Calculated properties

Calculations on SrCaGe (space group Pnma) (at 300 K) with r²SCAN yield a frequency below which heat is carried (50%) of 47 cm-1 and a frequency below which heat is carried (90%) of 109 cm-1.